| Formula | Symmetry | Case | Method | Result |
|---|---|---|---|---|
| Sc3MoB7 (scandium molybdenum boride) | #63 | - | r2SCAN | orbital-resolved DOS at EF for Sc 3d (eV⁻¹ per Sc atom) 0.22; orbital-resolved DOS at EF for Mo 4d (eV⁻¹ per Mo atom) 0.36; orbital-resolved DOS at EF for B 2p (eV⁻¹ per B atom) 0.058 |
| Rb2LiRhBr6 (rubidium lithium rhodium bromide) | #164 | +1% uniaxial strain along [11-20] | HSE06 | calculated band gap Eg 2.8 eV |